Computed values

MgZn3Se2Te2 [Cmm2, orthorhombic] | PET-OMat-S (machine-learned potential) | unit cell volume (16 atoms) 440.2 Å³
Al2O3 (alumina) [R-3, rhombohedral] | CHGNet 0.3.0+D3(BJ) (machine-learned potential) | conventional cell volume (hexagonal axes, 30 atoms) 270.0 Å³